Calculated properties

Calculations on BOBr (space group Pnma) with rev-vdW-DF2 yield a mass density of 2.96 g/cm³. With DFT (r2SCAN), we obtain for Mn5Pt7 (space group Pmmm, #47) a mass density of 15.28 g/cm³, a formation energy with respect to competing phases of 59 meV per atom, a cohesive energy of the solid of 5.28 eV per atom and a DOS at the Fermi level of 0.43 per eV per atom. In experiments on DyAlO3 (Pnma), the density is 7.702 g/cm³ (perovskite, from unit-cell volume). Calculations on dysprosium aluminate (DyAlO3) (space group Pnma, #62) with r²SCAN+rVV10 yield a mass density of 7.84 g/cm³ and a formation energy with respect to competing phases of -28 meV per atom. With r²SCAN+rVV10, we obtain for Li2PbCdTe4 (space group Pmn2_1, #31) a mass density of 5.27 g/cm³ and a cohesive energy of the solid of 2.78 eV per atom. Calculations on ordered In0.25Al0.75As (space group Pc, #7) with hybrid DFT (HSE06) yield a mass density of 4.266 g/cm³, a nearest-neighbor distance averaged over all atoms of 2.470 Å, a cell parameter a of 7.074 Å, a lattice constant b of 8.176 Å, a c-axis lattice parameter of 7.071 Å and a lattice parameter β (conventional cell) of 109.4 °. Calculations on NaMg4(AsO4)3 (space group I-42d, #122) with r²SCAN+rVV10 yield a mass density of 4.05 g/cm³, a formation energy with respect to competing phases of -28 meV per atom and a cohesive energy of the solid of 4.86 eV per atom. With DFT (r2SCAN), we obtain for CaLaY2Fe (space group P4/mmm) a mass density of 4.19 g/cm³. With r²SCAN+rVV10, we obtain for AgIn2AsTe2 (space group I-4m2, #119) a mass density of 5.85 g/cm³, a formation energy with respect to competing phases of 12 meV per atom and a cohesive energy of the solid of 3.08 eV per atom. Calculations on ordered ZnIn0.75Ga0.25AsTe (space group P1, #1) with r²SCAN+rVV10 yield a mass density of 5.63 g/cm³, a formation energy with respect to competing phases of 41 meV per atom and a cohesive energy of the solid of 2.91 eV per atom. With DFT (r2SCAN), we obtain for TiGe3N5 (space group R3m, #160) a mass density of 5.65 g/cm³, a formation energy with respect to competing phases of 206 meV per atom, a cohesive energy of the solid of 4.83 eV per atom and a DOS at the Fermi level of 0.13 per eV per atom. Calculations on TiMn2Rh (space group P4/mmm) with DFT (r2SCAN) yield a mass density of 7.58 g/cm³, a formation energy with respect to competing phases of 23 meV per atom, a cohesive energy of the solid of 4.58 eV per atom and a DOS at the Fermi level of 0.39 per eV per atom. Calculations on BeCdZn2S4 (space group R3m, #160) with DFT (r2SCAN) yield a mass density of 4.028 g/cm³, a nearest-neighbor distance averaged over all atoms of 2.272 Å, a cell parameter a of 3.788 Å, a c-axis lattice parameter of 37.86 Å and a mean S-site bond distance (CN = 4) of 2.341 Å.